Calculated properties

- La4SbS7 in P-4m2, no. 115, keeping the La4AsS7 lattice: DFT (r2SCAN) mean nearest-neighbour (NN) spacing 2.892 angstrom, ⟨d⟩ from the Sb site to its 8 NNs 3.080 angstrom
- Al2PN in P-4m2: RPA@r2SCAN formation energy referenced to the F-43m phases of AlP and AlN 301.5 meV/atom
- Rb2HgSiSe4 in I-42m, no. 121, keeping the K2HgSiSe4 lattice: DFT (r2SCAN) min. optical phonon freq. at Γ (imag. as negative) 34.94 cm-1
- SrMg2Zn in Cmcm: DFT (r2SCAN) calculated energy band gap 0.00 eV
- Mg2Pt2In in Immm: DFT (r2SCAN) bare Drude plasma energy 6.40 eV, smallest principal Drude plasma energy ħω_p 4.87 eV, lowest plasmon excitation energy 12.29 eV, plasmonic quality factor −ε_1/ε_2 at 633 nm 0.46, α_s (opaque sample) 36 %
- Hf2VFe3 in R-3m: DFT (r2SCAN) magnetization 0.51 T, spin polarisation at the Fermi level 24 %
- Y3Au4Ge4 in Immm: DFT (r2SCAN) N(E_F) with SOC 0.21 per eV per atom
- cesium monoxide in R-3m, no. 166, keeping the Rb2O lattice: DFT-PBEsol mean nearest-neighbour (NN) spacing 2.815 angstrom, ⟨d⟩ from the Cs site to its 3 NNs 2.815 angstrom